DFT results

ZrTa2C3 [No. 71]
functional: GGA-PBE
unit cell volume: 140.7 Å³
number of atoms in the cell: 12

Y2ScGa3O9 [P63]
functional: r2SCAN meta-GGA
unit cell volume (30 atoms): 355.4 Å³

Bi2O2S [Pnnm]
functional: HSE06 hybrid DFT
unit cell volume (Z = 2): 178.4 Å³

ScCr2AlO6 [No. 146]
functional: HSEsol
unit cell volume (hexagonal axes, 30 atoms): 288.2 Å³

Hf2S3 [Cc]
functional: r2SCAN meta-GGA
unit cell volume: 797.6 Å³
number of atoms in the cell: 40
volume per atom: 19.94 Å³

CoPd5Si3 [I-4m2]
functional: PET-OMat-S (machine-learned potential)
unit cell volume (18 atoms): 270.8 Å³

Mn2IBr2F [P3m1]
functional: r2SCAN+U+rVV10
unit cell volume: 142.7 Å³
number of atoms in the cell: 6

MgCdZn2Se3S [No. 8]
functional: CAM-B3LYP
unit cell volume: 390.9 Å³
number of atoms in the cell: 16

Sr3RuO5 [No. 194]
functional: r2SCAN meta-GGA
unit cell volume: 289.4 Å³
number of formula units Z: 2

PdPtS2 [No. 53]
functional: r2SCAN meta-GGA
unit cell volume (Z = 2): 150.1 Å³

SnSiC [No. 44]
functional: GGA-PBEsol
unit cell volume: 203.4 Å³
number of formula units Z: 4

In3GaSe2S2 [R3m]
functional: r2SCAN+D3(BJ)-ATM
unit cell volume (hexagonal axes): 644.5 Å³
number of formula units Z: 3

Al5AsSb4 [No. 160]
functional: GGA-PBEsol
unit cell volume (hexagonal axes): 836.3 Å³
number of formula units Z: 3
volume per atom: 27.88 Å³

InAl2As2Sb [No. 8]
functional: HSE06 hybrid DFT
unit cell volume: 641.1 Å³
number of atoms in the cell: 24
volume per atom: 26.71 Å³

normal spinel magnesium gallate
functional: DFT-LDA
unit cell volume (Z = 8): 576.1 Å³
volume per atom: 10.29 Å³

Pd6AgBi [No. 123]
functional: HSE06 hybrid DFT
unit cell volume (Z = 1): 130.5 Å³

LiTaN2 [No. 166]
functional: r2SCAN+rVV10
unit cell volume (hexagonal axes, 12 atoms): 123.6 Å³

Cs2LiBiBr6 [No. 225]
functional: GGA-PBEsol
unit cell volume (40 atoms): 1351 Å³

WNb5Al2 [No. 115]
functional: HSEsol
unit cell volume (Z = 1): 132.5 Å³

RbCO [No. 69]
functional: HSE06 hybrid DFT
unit cell volume (Z = 8): 455.6 Å³

Li2PtIn [No. 216]
functional: PET-OMat-S (machine-learned potential)
unit cell volume: 259.7 Å³
number of formula units Z: 4

GeScInTe4 [No. 119]
functional: PET-MAD-S 1.6 (machine-learned potential)
unit cell volume (14 atoms): 424.0 Å³

Pb3Cd2S5 [R-3m]
functional: PET-OMAD-S (machine-learned potential)
unit cell volume (hexagonal axes, 30 atoms): 694.3 Å³

NaAg3ZrSe4 [No. 215]
functional: r2SCAN+rVV10
unit cell volume (Z = 1): 245.7 Å³

zinc silicon phosphide [No. 25]
functional: GGA-PBE
unit cell volume: 77.31 Å³
number of formula units Z: 1

CsGaF4 [No. 88]
functional: r2SCAN meta-GGA
unit cell volume (24 atoms): 486.0 Å³

Sc2InN3 [No. 71]
functional: r2SCAN meta-GGA
unit cell volume (Z = 2): 141.6 Å³
volume per atom: 11.80 Å³

BiCdO2I [P4/mmm]
functional: r2SCAN+rVV10
unit cell volume (10 atoms): 203.6 Å³
volume per atom: 20.36 Å³

InGa3PAs3 [Amm2]
functional: r2SCAN+D4
unit cell volume: 371.7 Å³
number of atoms in the cell: 16

Ca6In2NF [No. 225]
functional: r2SCAN meta-GGA
unit cell volume: 966.0 Å³
number of formula units Z: 4

Nb2CSn MAX phase
functional: GGA-PBEsol
unit cell volume (Z = 2): 124.4 Å³

NaLiAg2HfS4 [P-42m]
functional: r2SCAN meta-GGA
unit cell volume: 223.4 Å³
number of formula units Z: 1